Computed values

| crystal | space group | case | method | frequency below which phonons contribute 50% of κ_L in 100 nm grains [1/cm] | frequency below which phonons contribute 90% of κ_L in 100 nm grains [1/cm] |
|---|---|---|---|---|---|
| Mg₃SnTe₄ | P2/c | 300 K | r²SCAN+rVV10 | 43 | 93 |
| manganocolumbite (manganese niobate) | - | 600 K | r²SCAN+U | 80 | 264 |
| B₂GeO₈Tb₂ | Pbcn | 600 K | r2SCAN meta-GGA | 76 | 506 |
| petedunnite (CaO₆Si₂Zn) | C2/c | 300 K | r2SCAN meta-GGA | 114 | 421 |